| Formula | Symmetry | Theory | Remark | Result |
|---|---|---|---|---|
| Na2SrSnS4 | I-42m | r2SCAN | - | volume of the conventional unit cell 371.6 Å³; number of atoms in the cell 16; volume per atom 23.23 Å³ |
| Cr3Mn3Ge2 | P-6m2 | PBE | - | conventional cell volume 97.21 Å³; number of atoms in the cell 8 |
| Bi8Se3 | R-3m | r2SCAN+rVV10 | - | unit cell volume (hexagonal axes, 33 atoms) 1067 Å³ |
| KCdIrH6 | F-43m | HSE06 | - | cell volume V (Z = 4) 387.9 Å³; volume per atom 10.77 Å³ |
| AuPbAs | P3m1 | TM | - | unit cell volume 70.22 Å³; number of atoms in the cell 3 |
| Mg3RhGa2 | Immm | HSE06 | doubtful: it relaxed to a cell whose proportions differ from the given one's by over 8% | conventional cell volume (12 atoms) 216.3 Å³ |
| RbPbO2 | P-1 | r2SCAN | - | unit cell volume (Z = 4) 314.7 Å³ |
| LaFeO3 | Pm-3m | PBEsol | - | cell volume (Z = 1) 55.11 Å³; volume per atom 11.02 Å³ |